With r2SCAN meta-GGA, we obtain for Ba2MgAl3Ge4 in P-4m2 an energy above the convex hull of 73 meV per atom, a cohesive energy (E_coh) of 3.64 eV/atom, a Fermi-level density of states of 0.27 per eV per atom, an unrenormalized Sommerfeld coefficient γ_0 of 6.5 mJ/(mol K²) and a density ρ of 4.76 g/cm³.
With r2SCAN meta-GGA, we obtain for ScCoPtAl in No. 216 an energy above the convex hull of 27 meV per atom, a cohesive energy (E_coh) of 5.41 eV/atom, a Fermi-level density of states of 0.28 per eV per atom, an unrenormalized Sommerfeld coefficient γ_0 of 2.64 mJ/(mol K²), a density ρ of 9.09 g/cm³ and a DFT+SOC formation energy of -0.895 eV/atom.
Calculations on Ca3In3Ga in C2/m with r2SCAN meta-GGA yield an energy above the convex hull of 43 meV per atom, a cohesive energy (E_coh) of 2.87 eV/atom, a Fermi-level density of states of 0.42 per eV per atom, an unrenormalized Sommerfeld coefficient γ_0 of 6.86 mJ/(mol K²) and a density ρ of 4.53 g/cm³.
Calculations on Ti4Mn3Ru in No. 47 with r2SCAN meta-GGA yield an energy above the convex hull of 1 meV per atom, a cohesive energy (E_coh) of 4.65 eV/atom, a Fermi-level density of states of 0.65 per eV per atom, an unrenormalized Sommerfeld coefficient γ_0 of 12.24 mJ/(mol K²) and a density ρ of 6.79 g/cm³.
With r2SCAN meta-GGA, we obtain for LaPd9Bi2 in P4/mmm an energy above the convex hull of 34 meV per atom, a cohesive energy (E_coh) of 4.19 eV/atom, a Fermi-level density of states of 0.40 per eV per atom, an unrenormalized Sommerfeld coefficient γ_0 of 11.4 mJ/(mol K²), a density ρ of 11.87 g/cm³ and a DFT+SOC formation energy of -0.373 eV/atom.
With r2SCAN meta-GGA, we obtain for Ti5H6 in Immm an energy above the convex hull of 11 meV per atom, a cohesive energy (E_coh) of 3.85 eV/atom, a Fermi-level density of states of 0.42 per eV per atom, an unrenormalized Sommerfeld coefficient γ_0 of 10.8 mJ/(mol K²) and a density ρ of 4.04 g/cm³.
Calculations on Ru2MnSn in No. 123 with r2SCAN meta-GGA yield an energy above the convex hull of 52 meV per atom, a cohesive energy (E_coh) of 4.94 eV/atom, a Fermi-level density of states of 0.46 per eV per atom, an unrenormalized Sommerfeld coefficient γ_0 of 4.32 mJ/(mol K²), a density ρ of 10.41 g/cm³ and a DFT+SOC formation energy of -0.165 eV/atom.
With r2SCAN meta-GGA, we obtain for CaFe2B6 in Immm an energy above the convex hull of 43 meV per atom, a cohesive energy (E_coh) of 5.75 eV/atom, a Fermi-level density of states of 0.17 per eV per atom, an unrenormalized Sommerfeld coefficient γ_0 of 3.69 mJ/(mol K²) and a density ρ of 4.49 g/cm³.
With r2SCAN meta-GGA, we obtain for Sc5Co2Ag in I4/mcm an energy above the convex hull of 59 meV per atom, a cohesive energy (E_coh) of 4.24 eV/atom, a Fermi-level density of states of 0.84 per eV per atom, an unrenormalized Sommerfeld coefficient γ_0 of 15.76 mJ/(mol K²) and a density ρ of 4.89 g/cm³.
With r2SCAN meta-GGA, we obtain for VW5Ir6 in Immm an energy above the convex hull of 14 meV per atom, a cohesive energy (E_coh) of 7.61 eV/atom, a Fermi-level density of states of 0.51 per eV per atom, an unrenormalized Sommerfeld coefficient γ_0 of 14.4 mJ/(mol K²), a density ρ of 20 g/cm³ and a DFT+SOC formation energy of -0.330 eV/atom.
With r2SCAN meta-GGA, we obtain for SrAg4Ga2 in No. 136 an energy above the convex hull of 43 meV per atom, a cohesive energy (E_coh) of 2.92 eV/atom, a Fermi-level density of states of 0.36 per eV per atom, an unrenormalized Sommerfeld coefficient γ_0 of 6.02 mJ/(mol K²) and a density ρ of 7.77 g/cm³.
With r2SCAN meta-GGA, we obtain for YMgGa6 in P4/mmm an energy above the convex hull of 91 meV per atom, a cohesive energy (E_coh) of 3.12 eV/atom, a Fermi-level density of states of 0.43 per eV per atom, an unrenormalized Sommerfeld coefficient γ_0 of 8.16 mJ/(mol K²) and a density ρ of 6.00 g/cm³.
With r2SCAN meta-GGA, we obtain for Fe6NiGe6 in No. 71 an energy above the convex hull of 120 meV per atom, a cohesive energy (E_coh) of 4.27 eV/atom, a Fermi-level density of states of 0.45 per eV per atom, an unrenormalized Sommerfeld coefficient γ_0 of 13.8 mJ/(mol K²) and a density ρ of 7.90 g/cm³.
With r2SCAN meta-GGA, we obtain for La5PtGa2 in No. 55 an energy above the convex hull of 33 meV per atom, a cohesive energy (E_coh) of 4.55 eV/atom, a Fermi-level density of states of 1.08 per eV per atom, an unrenormalized Sommerfeld coefficient γ_0 of 20.32 mJ/(mol K²), a density ρ of 7.10 g/cm³ and a DFT+SOC formation energy of -0.674 eV/atom.
Calculations on Sc3ZrZn4 in No. 123 with r2SCAN meta-GGA yield an energy above the convex hull of 5 meV per atom, a cohesive energy (E_coh) of 3.34 eV/atom, a Fermi-level density of states of 0.71 per eV per atom, an unrenormalized Sommerfeld coefficient γ_0 of 13.36 mJ/(mol K²) and a density ρ of 5.49 g/cm³.
Calculations on Ta2Ni2Pt in No. 127 with r2SCAN meta-GGA yield an energy above the convex hull of 23 meV per atom, a cohesive energy (E_coh) of 6.63 eV/atom, a Fermi-level density of states of 0.58 per eV per atom, an unrenormalized Sommerfeld coefficient γ_0 of 6.90 mJ/(mol K²), a density ρ of 15.71 g/cm³ and a DFT+SOC formation energy of -0.457 eV/atom.
Calculations on La2Ni7Ga12 in No. 174 with r2SCAN meta-GGA yield an energy above the convex hull of 57 meV per atom, a cohesive energy (E_coh) of 4.03 eV/atom, a Fermi-level density of states of 0.27 per eV per atom, an unrenormalized Sommerfeld coefficient γ_0 of 13.2 mJ/(mol K²) and a density ρ of 7.89 g/cm³.
With r2SCAN meta-GGA, we obtain for Pa9O2N14 in No. 147 an energy above the convex hull of 19 meV per atom, a cohesive energy (E_coh) of 7.35 eV/atom, a Fermi-level density of states of 0.46 per eV per atom, an unrenormalized Sommerfeld coefficient γ_0 of 27.3 mJ/(mol K²), a density ρ of 10.69 g/cm³ and a DFT+SOC formation energy of -2.181 eV/atom.
With r2SCAN meta-GGA, we obtain for Sc5Ru2 in No. 15 an energy above the convex hull of 39 meV per atom, a cohesive energy (E_coh) of 5.08 eV/atom, a Fermi-level density of states of 0.83 per eV per atom, an unrenormalized Sommerfeld coefficient γ_0 of 13.65 mJ/(mol K²) and a density ρ of 4.86 g/cm³.
With r2SCAN+rVV10, we obtain for Ag4Te2SeS5 in No. 38 an energy above the convex hull of 85 meV per atom, a cohesive energy (E_coh) of 2.98 eV/atom, a Fermi-level density of states of 0.23 per eV per atom, an unrenormalized Sommerfeld coefficient γ_0 of 6.4 mJ/(mol K²), a density ρ of 5.22 g/cm³ and a DFT+SOC formation energy of 0.005 eV/atom.
Calculations on LaNi3GaB in P6/mmm with r2SCAN meta-GGA yield an energy above the convex hull of 11 meV per atom, a cohesive energy (E_coh) of 4.98 eV/atom, a Fermi-level density of states of 0.62 per eV per atom, an unrenormalized Sommerfeld coefficient γ_0 of 8.76 mJ/(mol K²) and a density ρ of 8.02 g/cm³.
Calculations on CaPd4AlSn2 in No. 166 with r2SCAN meta-GGA yield an energy above the convex hull of 66 meV per atom, a cohesive energy (E_coh) of 4.27 eV/atom, a Fermi-level density of states of 0.38 per eV per atom, an unrenormalized Sommerfeld coefficient γ_0 of 7.04 mJ/(mol K²), a density ρ of 8.10 g/cm³ and a DFT+SOC formation energy of -0.686 eV/atom.
Calculations on BaPt2Cu3 in P6/mmm with r2SCAN meta-GGA yield an energy above the convex hull of 130 meV per atom, a cohesive energy (E_coh) of 4.49 eV/atom, a Fermi-level density of states of 0.26 per eV per atom, an unrenormalized Sommerfeld coefficient γ_0 of 3.66 mJ/(mol K²), a density ρ of 11.13 g/cm³ and a DFT+SOC formation energy of -0.285 eV/atom.
Calculations on BaSr3Pd in No. 31 with r2SCAN+rVV10 yield an energy above the convex hull of 6 meV per atom, a cohesive energy (E_coh) of 2.77 eV/atom, a Fermi-level density of states of 0.62 per eV per atom, an unrenormalized Sommerfeld coefficient γ_0 of 7.35 mJ/(mol K²) and a density ρ of 3.59 g/cm³.